Task: estimate the PBEsol result for Cd8S3O2SeTe2 in Pmm2.
Answer: volume of the conventional unit cell 396.6 Å³ and number of formula units Z 1

Q: What does MS-PBEl give for SrAl$_3$Si in I4mm, no. 107?
A: The volume of the unit cell (Z = 2) is 216.0 Å³.

Task: estimate the PBEsol result for V$_6$FeNi in Pm-3, no. 200.
Answer: unit cell volume 97.12 Å³ and number of atoms in the cell 8

Q: What does SG4 give for MgBePb$_2$P$_4$ in I-4, no. 82?
A: The volume of the conventional unit cell is 367.2 Å³ and the number of atoms in the cell is 16.

Task: estimate the r2SCAN result for SiGe4C in Cm.
Answer: cell volume 454.1 Å³ and number of atoms in the cell 24

Q: What does r2SCAN+rVV10 give for ordered ThSbTe$_{0.5}$Se$_{0.5}$ in P4mm, no. 99?
A: The volume of the unit cell is 170.1 Å³ and the number of atoms in the cell is 6.

Task: estimate the SevenNet-0 (machine-learned potential) result for B$_6$N$_5$As in Pmm2, no. 25.
Answer: conventional cell volume 83.47 Å³ and number of formula units Z 1

Task: estimate the r2SCAN result for Mg$_3$Ti$_2$TaN$_6$ in C2/m, no. 12.
Answer: unit-cell volume 240.0 Å³ and number of atoms in the cell 24